DFT results

With r2SCAN, we obtain for InPd₆Mn in No. 107 a ΔE_f of -0.42 eV per atom.

With RPA@r²SCAN, we obtain for r-boron monosulfide in No. 166 a ΔE_f of -0.61 eV per atom.

With r²SCAN+SOC, we obtain for Ag₂CaLi₂As₂ in No. 166 (remark: doubtful: it includes the strain energy of another functional's geometry) a ΔE_f of -0.71 eV per atom.

With rMS-RPBEl, we obtain for Au₂Cs₄PAs in No. 38 a ΔE_f of -0.45 eV per atom.